Simulation summary

We ran GGA-PBEsol on orthorhombic TaTi3Si4 (tantalum titanium silicide) in Pmmm and found that its unit-cell volume (Z = 1) is 116.0 Å³ and its volume per atom is 14.51 Å³.
We ran SevenNet-l3i5+D3(BJ) (machine-learned potential) on cubic Ba7CaZr8O24 (barium calcium zirconium oxide) in Pm-3m and found that its unit-cell volume is 601.4 Å³ and its number of atoms in the cell is 40.
We ran WC on cubic LaAuO3 (lanthanum gold oxide) in Pm-3m and found that its unit-cell volume (5 atoms) is 70.57 Å³.
When cubic iridium oxide in Pa-3 is calculated with SevenNet-l3i5 (machine-learned potential), the unit-cell volume is 120.2 Å³ and the number of formula units Z is 4.